First-principles data

| Crystal | Symmetry | Method | Volume of the unit cell [Å³] | Number of formula units Z | Volume per atom [Å³] |
|---|---|---|---|---|---|
| Ba3Ag2O5 | Cmcm | r²SCAN | 1419 | 8 | 17.74 |